Computed values

formula & space group & method & 24 component of the elastic stiffness tensor in Voigt notation [GPa] & 25 component of the elastic stiffness tensor in Voigt notation [GPa] & 26 component of the elastic stiffness tensor in Voigt notation [GPa] & 34 component of the elastic stiffness tensor in Voigt notation [GPa] & 35 component of the elastic stiffness tensor in Voigt notation [GPa] & 36 component of the elastic stiffness tensor in Voigt notation [GPa] \\
\hline
CuF12Pt2 & #2 & r²SCAN+rVV10 & -0.9 & -1.5 & 0.8 & 2.1 & -0.7 & -0.1 \\